Calculations on amorphous Al82Zr13Ta5 oxide with r²SCAN+rVV10 (remark: a learned potential made the glass) yield a κ_min (Cahill-Pohl, 300 K) of 1.3 W/(m K), a Cahill minimum lattice thermal conductivity κ_min at high temperature of 1.7 W/(m K), a vL of 7.34 km s⁻¹ and a S-wave velocity of 3.95 km s⁻¹.

Calculations on MnTi3S6 (space group P-31c) with r²SCAN + spin-orbit coupling yield a magnetic anisotropy constant K of -0.18 MJ/m³, a magnetic anisotropy ΔE of -0.21 meV per magnetic atom and a spin magnetization of 0.20 T.

With r²SCAN with HSE06 band edges, we obtain for the point defect v_{Al} in Ti₂Ni₂AlBi (space group I4̄2d) (defect formation energy minimized over growth conditions) a formation energy for EF in the middle of the band gap of 3.55 eV.

Calculations on Zr₆Ru₅Al₇ (space group P6₃/mcm) with r2SCAN yield a ratio of absorption cross-section to particle volume for a small sphere suspended in water at wavelengths of 400 to 700 nm of 14 μm²/μm³ and a ratio of absorption cross-section to particle volume for a small sphere suspended in water at wavelengths of 700 to 1350 nm of 4.2 μm²/μm³.